Simulation summary

| Formula | Case | Functional | Remark | Transition level above valence band (+2/0) [eV] | Transition level below conduction band (+2/0) [eV] | Transition level above valence band (+1/-1) [eV] | Transition level below conduction band (+1/-1) [eV] | Transition level above valence band (0/-2) [eV] | Transition level below conduction band (0/-2) [eV] |
|---|---|---|---|---|---|---|---|---|---|
| amorphous Sc2O3 | C on O's site, mean over sites | HSE | this method failed its lab check; a learned potential made the glass | 3.19 | 2.29 | 3.41 | 2.08 | 3.40 | 2.08 |